{"compound": "Be4Co3S7", "space_group": "C2, #5", "method": "r²SCAN", "total magnetic moment [μB per formula unit]": 0.00}
{"compound": "RbCo2O4", "space_group": "Cc", "method": "r2SCAN+U", "net moment per formula unit [μB]": 1.00}
{"compound": "Li2BaS2", "space_group": "P-3m1, #164", "method": "r²SCAN", "total spin moment [μB/formula unit]": 0.00}
{"compound": "CoPt4Ni3", "space_group": "I4/mmm", "method": "WC", "total magnetic moment [μB per formula unit]": 5.31}